DFT results

At the TM level, RbCO$_3$ (space group R$\bar{3}$c, no. 167) shows a volume of the unit cell (hexagonal axes, Z = 6) of 588.9 Å³.
At the GGA-PBEsol level, Pb$_2$BiSbTe$_5$ (space group P1, no. 1) shows a unit-cell volume of 615.8 Å³, a number of formula units Z of 2 and a volume per atom of 34.21 Å³.